First-principles data

1. film of LaTaO₄(100) on SrTiO₃(110): r2SCAN+rVV10 work of separation 1.25 J/m², shortest distance across 2.38 Å, interface dipole -0.308 eV
2. film of triclinic HfZrO₄(101) [baddeleyite (-101)] on BaO₂H₂(001): r2SCAN+rVV10 work of separation 1.34 J/m², shortest distance across 1.84 Å, interface dipole 2.12 eV